With r²SCAN+rVV10, we obtain for Cd3TeSe2 (No. 156) a unit cell volume (Z = 2) of 364.3 Å³ and a volume per atom of 30.36 Å³. Calculations on La2AuZn (Pm) with vdW-DF3-opt2 yield a unit cell volume (4 atoms) of 107.0 Å³ and a volume per atom of 26.74 Å³. Calculations on K3NaSn3Se8 (P4/nbm) with r²SCAN yield a unit cell volume of 935.4 Å³ and a number of formula units Z of 2. Calculations on CSi7 (No. 146) with PET-OMat-S (machine-learned potential) yield a unit cell volume (hexagonal axes) of 382.7 Å³, a number of atoms in the cell of 24 and a volume per atom of 15.95 Å³. Calculations on NbLiI6 (No. 12) with r²SCAN+rVV10 yield a unit cell volume (Z = 2) of 573.0 Å³ and a volume per atom of 35.81 Å³. Calculations on SrCaBeP2 (Cmc21) with r²SCAN yield a unit cell volume (Z = 4) of 438.3 Å³ and a volume per atom of 21.91 Å³. Calculations on BiTeCl (No. 186) with r²SCAN+rVV10 yield a unit cell volume (Z = 2) of 198.4 Å³. With PBEsol+U, we obtain for SbOBr (No. 129) a unit cell volume of 119.6 Å³ and a number of atoms in the cell of 6. With PBEsol, we obtain for Ag2Pd7 (No. 162) a unit cell volume (Z = 1) of 134.7 Å³ and a volume per atom of 14.96 Å³. With r²SCAN, we obtain for Co3Y (No. 59) a unit cell volume of 131.0 Å³ and a number of formula units Z of 2. With r²SCAN, we obtain for Rh3Ni7Ca2 (No. 191) a unit cell volume of 175.2 Å³ and a number of atoms in the cell of 12. Calculations on Ca3Ir2 (P4132) with r²SCAN yield a unit cell volume (20 atoms) of 434.6 Å³ and a volume per atom of 21.73 Å³. Calculations on monoclinic W18O49 with MS2 yield a unit cell volume of 881.1 Å³, a number of atoms in the cell of 67 and a volume per atom of 13.15 Å³. With PBEsol, we obtain for AgPd2Sr2 (No. 71) a unit cell volume of 236.0 Å³ and a number of atoms in the cell of 10. Calculations on Pd2Cu2Sn (I4mm) with LDA yield a unit cell volume of 142.6 Å³ and a number of atoms in the cell of 10. Calculations on CdAg2SiSe2S2 (No. 5) with r²SCAN+rVV10 yield a unit cell volume (16 atoms) of 374.9 Å³. Calculations on Al2Zn (No. 71) with PBEsol yield a unit cell volume of 94.26 Å³, a number of formula units Z of 2 and a volume per atom of 15.71 Å³. Calculations on TaScPb2O6 (No. 123) with MACE-MPA-0 (machine-learned potential) yield a unit cell volume of 138.5 Å³ and a number of formula units Z of 1. With bond-order (force field), we obtain for ZnCd3Te4 (No. 26) a unit cell volume (16 atoms) of 516.2 Å³. Calculations on CdSrClF3 (No. 129) with r²SCAN yield a unit cell volume (Z = 2) of 194.2 Å³. Calculations on cotunnite-type PbF2 with r²SCAN yield a unit cell volume of 190.5 Å³, a number of formula units Z of 4 and a volume per atom of 15.87 Å³. Calculations on Ga4AlP5 (R3m) with LDA yield a unit cell volume (hexagonal axes) of 592.2 Å³ and a number of atoms in the cell of 30. Calculations on TaSe5 (No. 63) with r²SCAN+rVV10 yield a unit cell volume (24 atoms) of 595.9 Å³ and a volume per atom of 24.83 Å³. With LDA, we obtain for Pb2RbCl5 (No. 14) a unit cell volume (Z = 4) of 829.8 Å³ and a volume per atom of 25.93 Å³. Calculations on AgHfSi2 (No. 129) with HSE03+SOC yield a unit cell volume (Z = 2) of 133.5 Å³. Calculations on PtMgNd (No. 189) with r²SCAN yield a unit cell volume of 202.9 Å³ and a number of formula units Z of 3. With PBEsol, we obtain for MgCaEuPAs (No. 36) a unit cell volume (20 atoms) of 484.6 Å³ and a volume per atom of 24.23 Å³. Calculations on WCoSr2S6 (No. 225) with PBE yield a unit cell volume of 832.4 Å³, a number of atoms in the cell of 40 and a volume per atom of 20.81 Å³. Calculations on Al11Ta2Ti3 (No. 99) with EAM (force field) yield a unit cell volume of 271.0 Å³ and a number of atoms in the cell of 16. Calculations on InNb2 (No. 139) with r²SCAN-L yield a unit cell volume (6 atoms) of 116.8 Å³. With LDA, we obtain for NiPd2CoFe4 (No. 139) a unit cell volume (Z = 2) of 185.2 Å³. Calculations on AuLa6Te5 (No. 12) with r²SCAN+rVV10 yield a unit cell volume of 798.0 Å³ and a number of formula units Z of 2.